With r²SCAN+rVV10, we obtain for NaCaTa2O6 [Amm2] a calculated density of 7.51 g/cm3, an energy above the lowest-energy combination of other phases of 100 meV per atom, an E_coh per atom of 6.71 eV/atom and an electronic density of states at the Fermi level N(E_F) of 0.18 per eV per atom. With PBEsol with the coupling to phonons, we obtain for hexagonal PtCa [P63/mmc, No. 194] a linear specific heat coefficient of 1.98 mJ/(mol K²). With r²SCAN+rVV10, we obtain for hexagonal ZnZr5Sb3 [P63/mcm, No. 193] a calculated density of 7.88 g/cm3, an energy above the lowest-energy combination of other phases of -107 meV per atom, an E_coh per atom of 5.28 eV/atom and an electronic density of states at the Fermi level N(E_F) of 0.42 per eV per atom. With HSE06, we obtain for rhombohedral indium(III) bromide [R-3c, No. 167] a calculated band gap of 2.12 eV. Calculations on trigonal copper(I) iodide [P-3m1, No. 164] with r²SCAN+rVV10 yield a largest principal effective mass of holes of 2.99 m₀, an energy separation between the highest and second-highest valence bands at the VBM k-point of 0.00 eV, a smallest splitting between the lowest and next conduction bands near the conduction band minimum of 1.33 eV, a closest approach in energy of the top valence band to the next lower band around the VBM of 0.00 eV and a max(⟨m_e*⟩, ⟨m_h*⟩) of 2.24 m₀. As measured, CuI (γ, F-43m) has a hole mass of 1.4 m_e. Calculations on scheelite-type CaMoO4 [I41/a] with r2SCAN yield a magnetic moment of 0.00 Bohr magnetons per atom. Calculations on orthorhombic Pt2PaLu [Pmc21, No. 26] with r2SCAN yield a magnetic moment of 0.00 Bohr magnetons per atom. Calculations on monoclinic AuRbSe3 [C2/c, No. 15] with r2SCAN yield a calculated density of 5.52 g/cm3, an energy above the lowest-energy combination of other phases of 26 meV per atom and an E_coh per atom of 2.90 eV/atom. Calculations on perite (BiPbO2Cl) with G0W0@r²SCAN (with r²SCAN's spin-orbit coupling added) yield a calculated direct QP gap (G₀W₀+SOC) of 3.34 eV and a smallest vertical gap minus band gap by single-shot GW including spin-orbit effects of 0.04 eV. Calculations on LaRuSi3 [I4mm] with PBEsol, Reuss's bound at 300 K yield a Reuss-averaged bulk modulus at 300 K (PBEsol) of 120.7 GPa. Calculations on rhombohedral CdAgF3 [R3c, No. 161] with r2SCAN yield a calculated density of 6.13 g/cm3, an energy above the lowest-energy combination of other phases of 41 meV per atom and an E_coh per atom of 3.23 eV/atom. Calculations on In2NSb [R3m] (on the lattice of In2NAs) with PBE (remark: doubtful) yield a Fermi velocity averaged over the Fermi surface of 4.770 10⁵ m/s. Calculations on rhombohedral SrSmO4B [R32, No. 155] with r2SCAN yield a volume per atom of 13.9 Å^3/atom. With HSE06, we obtain for orthorhombic germanium dichloride [Pbcn, No. 60] a calculated band gap of 3.54 eV. Calculations on trigonal ZnThSbP [P3m1, No. 156] with HSE06, of the electrons alone, at long wavelengths yield a linear birefringence of 0.392 and a refractive index n of 3.660. Calculations on tetragonal Pt3Sb [I4/mmm, No. 139] with r2SCAN yield a calculated density of 17.46 g/cm3, an E_coh per atom of 5.08 eV/atom and an electronic density of states at the Fermi level N(E_F) of 0.13 per eV per atom.